First-principles data

Crystal, Symmetry, Case, Theory, Remark, Result
rhombohedral K3NpPu3S8, R-3m, -, r²SCAN+rVV10, -, effective DOS Nv (T = 300 K) 6.9e+19 cm^-3; E(VB) − E(VB−1) in the spin channel of the valence-band maximum 0.00 eV; E_VBM − E_VBM(opposite spin) 1.84 eV
monoclinic CaMg11Pd, C2/m, -, r2SCAN, -, L* (CIELAB colour) 91; a* value 0.00; b* value 1; C* 1
Cs3SO4Br, P-43m, -, MN15-L, -, theoretical lowest direct bandgap 2.352 eV
Ca2Ta2O7, P-1, on the lattice of Ca2V2O7, r2SCAN, -, minimum optical phonon frequency ω_min at the Γ point (imaginary modes negative) 50.02 cm^-1; average ε∞ 3.534; direction-averaged n(0) 1.880
monoclinic Ga3N2Sb, Cm, -, r2SCAN, without LO-TO splitting, ω_max(Γ) 755 cm^-1
CaIrGaAl3, Pmma, -, r2SCAN, -, zz component of the Ca electric-field-gradient tensor in its principal axis system -2.72 ×10²¹ V/m²; asymmetry parameter of the electric field gradient at Ca 0.82; magnitude of e²qQ/h at the Ca site 2.68 MHz; highest nuclear quadrupole resonance frequency of calcium 0.534 MHz; zz component of the Ga electric-field-gradient tensor in its principal axis system 1.73 ×10²¹ V/m²; asymmetry parameter of the electric field gradient at Ga 0.53
tetragonal ordered MgHf0.5Zr4.5, P4/mmm, -, r2SCAN, -, Re(ε) at 633 nm -6.0; imaginary dielectric function ε2(633 nm) 21
tetragonal SrTe3O8, P42/m, -, r2SCAN, -, slope of ω(P) for the highest-energy phonon 6.2 cm-1/GPa; Grüneisen parameter of the highest-frequency mode 0.80; minimum Grüneisen coefficient of vibrational modes with wavenumbers of at least 50 cm-1 0.09; bulk modulus B 94 GPa
Sr2Ag3Sn, Cm, -, r2SCAN, -, bare intraband plasma frequency ħω_p 2.63 eV; minimum unscreened plasma energy over polarizations 1.89 eV; first (lowest) plasmon energy 8.95 eV; plasmonic figure of merit −ε′/ε″ at 633 nm 0.01; solar energy absorption of an opaque layer 43 %; fraction of daylight transmitted by a 10-nm-thick film 25 %
tetragonal Sr2SiO4, I4/mmm, -, r2SCAN, -, theoretical band gap 4.74 eV
Cu2AgAu8, Cmmm, -, r2SCAN, -, number of electrons in occupied 3d states per Cu atom 9.8; centre of gravity of the occupied Cu 3d states with respect to the Fermi energy -2.51 eV; number of electrons in occupied 4d states per Ag atom 9.9; centre of gravity of the occupied Ag 4d states with respect to the Fermi energy -4.53 eV; number of electrons in occupied 5d states per Au atom 9.8; centre of gravity of the occupied Au 5d states with respect to the Fermi energy -4.21 eV
trigonal Pt3Bi4Te2, P31m, -, r²SCAN+rVV10, -, theoretical band gap including spin-orbit coupling 0.00 eV
orthorhombic Na2ZnSiO4, Pna21, -, r2SCAN, -, upper limit of the phonon spectrum 997 cm^-1; frequency of the highest longitudinal optical (LO) mode at the Γ point 997 cm^-1; arithmetic mean of the phonon frequencies 383 cm^-1; Debye temp. (from avg. phonon frequency) 735 K; largest phonon band gap 260 cm^-1; vibrational zero-point energy 71.3 meV/atom
rhombohedral IrTe6Br3, R-3c, -, r²SCAN+rVV10, -, conduction-band effective mass 0.44 m₀
tetragonal CsRbCa2Sb2, P4mm, -, r²SCAN+rVV10, -, magnitude of e²qQ/h at the Rb site 1.50 MHz; highest nuclear quadrupole resonance frequency of rubidium 0.751 MHz; zz component of the Ca electric-field-gradient tensor in its principal axis system 1.65 ×10²¹ V/m²; asymmetry parameter of the electric field gradient at Ca 0.05; magnitude of e²qQ/h at the Ca site 1.62 MHz; highest nuclear quadrupole resonance frequency of calcium 0.348 MHz
orthorhombic LaYO3, Pnma, site: Y, "PBEsol, at the ground state's structure", -, estimated energy of the trivalent cerium 5d state below the bottom of the conduction band 0.79 eV
amorphous La69Zr31 oxide, -, -, r²SCAN+rVV10, a learned potential made the glass; this method failed its lab check; its conductivities tend to be low, Allen–Feldman thermal conductivity κAF at T = 100 K 0.421 W m⁻¹ K⁻¹; Allen–Feldman thermal conductivity κAF at T = 150 K 0.558 W m⁻¹ K⁻¹; Allen–Feldman thermal conductivity κAF at T = 200 K 0.650 W m⁻¹ K⁻¹; Allen–Feldman thermal conductivity κAF at T = 250 K 0.710 W m⁻¹ K⁻¹; Allen–Feldman thermal conductivity κAF at T = 400 K 0.798 W m⁻¹ K⁻¹; Allen–Feldman thermal conductivity κAF at T = 500 K 0.822 W m⁻¹ K⁻¹
orthorhombic BaRh3GeB, Cmcm, -, r2SCAN, -, interband contribution to ε2 at 3 eV 11; interband contribution to ε2 at 5 eV 6.1
tetragonal Sc5Mg, P4/mmm, -, r2SCAN, -, heat of formation 0.02 eV/atom
RbAcVS4, P21/m, -, r²SCAN+rVV10, -, mean atomic volume 28.2 Å^3/atom
rhombohedral Cs2CaCu3F12, R-3m, -, r2SCAN, -, average net Bader charge per Cs atom 0.95 e; average net Bader charge per Ca atom 1.69 e; average net Bader charge per Cu atom 1.68 e; average net Bader charge per F atom -0.72 e
rhombohedral Li3Ag3ZnF8, R-3m, -, r2SCAN, -, zz component of the Zn electric-field-gradient tensor in its principal axis system 1.22 ×10²¹ V/m²; asymmetry parameter of the electric field gradient at Zn 0.00; magnitude of e²qQ/h at the Zn site 3.59 MHz; highest nuclear quadrupole resonance frequency of zinc 1.08 MHz
tetragonal V2B(001), I4/mcm, -, r2SCAN, -, electron work function 5.20 eV
hexagonal Sm3NiGaS7, P63, at 300 K, r2SCAN, -, median phonon MFP for thermal transport 31 nm; v_median of heat-carrying phonons 2.2 km/s; thermal-conductivity-weighted median phonon lifetime 14 ps
monoclinic Sr8PtSi2O14, C2, "platinum monovacancy (VPt), in the growth that favours it most", r²SCAN with HSE06 band edges, further charges may be stable, midgap formation energy 2.41 eV
Rb3InP2, Ibam, -, PBEsol, doubtful, average ε∞ 7.006; direction-averaged n(0) 2.647
monoclinic ZnAs2O4, P21/c, at 300 K, r²SCAN+rVV10, -, median phonon MFP for thermal transport 27 nm; v_median of heat-carrying phonons 1.9 km/s; thermal-conductivity-weighted median phonon lifetime 14 ps
triclinic C10H5ClO3, P-1, -, r²SCAN+rVV10, -, electron effective mass me* at 3° to [101] 2.2 m₀; conduction-band effective mass 8° off the ac-plane normal 16 m₀; electron effective mass me* at 16° to [10−1] 46 m₀
orthorhombic TiVMo, Imma, -, r2SCAN, -, C44 59.2 GPa; C55 43.0 GPa; C66 48.1 GPa
trigonal Sn2TeS6, P-31m, -, r²SCAN+rVV10, -, C11 114 GPa; C12 36.6 GPa; C13 11.2 GPa; C33 27.4 GPa; C44 8.5 GPa; C15 3.6 GPa
tetragonal BaAuGe3, I4mm, on the lattice of BaIrGe3, vdW-DF-C09, -, density of electronic states g(E) within roughly 0.2 eV on either side of the Fermi level 0.222 states/eV per atom
La3CuGeSe7, P63, "Mg on Cu's site, in the growth that favours it most", r²SCAN+rVV10 with HSE06 band edges, further charges may be stable, midgap formation energy 0.47 eV